[r²SCAN + spin-orbit coupling] monoclinic TmP5 (thulium pentaphosphide) (space group P21/m, #11) (remark: The undoped crystal's own electrons and holes change the coefficient by 10 μV/K or more up to 10¹⁹ per cm³ at 600 K and up to 10²⁰ at 900 K, and the second set's often at heavier doping and lower temperature too. Those values, of which some even have their sign reversed, hang on the gap, and on giving electrons and holes the same relaxation time. r2SCAN usually makes a gap too narrow. In the DFT code and without spin-orbit coupling, HSE06 gives these bands a gap of 0.69 eV): undoped conductivity over relaxation time (300 K) = 0.0027 ×10¹⁸ per Ω m s, undoped conductivity over relaxation time (600 K) = 0.17 ×10¹⁸ per Ω m s, undoped conductivity over relaxation time (900 K) = 0.90 ×10¹⁸ per Ω m s
[HSE06 + spin-orbit coupling] hexagonal BaNbO3 (space group P63/mmc, #194): undoped conductivity over relaxation time (600 K) = 0.0025 ×10¹⁸ per Ω m s, undoped conductivity over relaxation time (900 K) = 0.067 ×10¹⁸ per Ω m s
[HSE06 + spin-orbit coupling] hexagonal YInSeS (space group P-6m2, #187): undoped conductivity over relaxation time (600 K) = 4.8e-05 ×10¹⁸ per Ω m s, undoped conductivity over relaxation time (900 K) = 0.0043 ×10¹⁸ per Ω m s
[HSE06 + spin-orbit coupling] SrCaZnSbP (space group Cmc21): undoped conductivity over relaxation time (a, 300 K) = 2.6e-05 ×10¹⁸ per Ω m s, undoped conductivity over relaxation time (a, 600 K) = 0.025 ×10¹⁸ per Ω m s, undoped conductivity over relaxation time (a, 900 K) = 0.30 ×10¹⁸ per Ω m s, undoped conductivity over relaxation time (b, 300 K) = 5.5e-06 ×10¹⁸ per Ω m s, undoped conductivity over relaxation time (b, 600 K) = 0.0048 ×10¹⁸ per Ω m s, undoped conductivity over relaxation time (b, 900 K) = 0.055 ×10¹⁸ per Ω m s
[HSE06 + spin-orbit coupling] CuInTeS (space group R3m): undoped conductivity over relaxation time (300 K) = 38 ×10¹⁸ per Ω m s, undoped conductivity over relaxation time (600 K) = 39 ×10¹⁸ per Ω m s, undoped conductivity over relaxation time (900 K) = 42 ×10¹⁸ per Ω m s
[r²SCAN + spin-orbit coupling] stannite copper magnesium tin sulfide (remark: The undoped crystal's own electrons and holes change the coefficient by 10 μV/K or more up to 10¹⁸ per cm³ at 600 K and up to 10¹⁹ at 900 K, and the second set's often at heavier doping and lower temperature too. Those values, of which some even have their sign reversed, hang on the gap, and on giving electrons and holes the same relaxation time. r2SCAN usually makes a gap too narrow. HSE06 gives these bands a gap of 1.47 eV): undoped conductivity over relaxation time (300 K) = 1.4e-05 ×10¹⁸ per Ω m s, undoped conductivity over relaxation time (600 K) = 0.015 ×10¹⁸ per Ω m s, undoped conductivity over relaxation time (900 K) = 0.20 ×10¹⁸ per Ω m s
[r²SCAN + spin-orbit coupling] orthorhombic AgGaSeS (space group I212121, #24) (remark: The undoped crystal's own electrons and holes change the coefficient by 10 μV/K or more up to 10¹⁸ per cm³ at 900 K, and the second set's often at heavier doping and lower temperature too. Those values hang on the gap, and on giving electrons and holes the same relaxation time. r2SCAN usually makes a gap too narrow. HSE06 gives these bands a gap of 1.83 eV): undoped conductivity over relaxation time (a, 900 K) = 0.0041 ×10¹⁸ per Ω m s, undoped conductivity over relaxation time (b, 900 K) = 0.0039 ×10¹⁸ per Ω m s, undoped conductivity over relaxation time (c, 900 K) = 0.0041 ×10¹⁸ per Ω m s
[r²SCAN + spin-orbit coupling] rhombohedral ordered Ga0.5Al0.5O (space group R-3m, #166) (remark: The undoped crystal's own electrons and holes change the coefficient by 10 μV/K or more up to 10¹⁹ per cm³ at 300 K, up to 10²⁰ at 600 K and up to 10²⁰ at 900 K, and the second set's often at heavier doping and lower temperature too. Those values hang on the overlap, and on giving electrons and holes the same relaxation time. r2SCAN can close a real gap. HSE06 gives these bands a gap of 0.08 eV): undoped conductivity over relaxation time (a, 300 K) = 16 ×10¹⁸ per Ω m s, undoped conductivity over relaxation time (a, 600 K) = 29 ×10¹⁸ per Ω m s, undoped conductivity over relaxation time (a, 900 K) = 41 ×10¹⁸ per Ω m s, undoped conductivity over relaxation time (c, 300 K) = 1.2 ×10¹⁸ per Ω m s, undoped conductivity over relaxation time (c, 600 K) = 1.9 ×10¹⁸ per Ω m s, undoped conductivity over relaxation time (c, 900 K) = 2.6 ×10¹⁸ per Ω m s